Within r²SCAN+U+rVV10, the cesium dysprosium manganese bromide CsDyMnBr6 (P312, No. 149) (remark: 4f levels left out) is found to have an energy above hull (E_hull) of 45 meV atom⁻¹, a mass density of 3.97 g cm⁻³ and a non-4f contribution to the total magnetic moment of 5 μB per formula unit.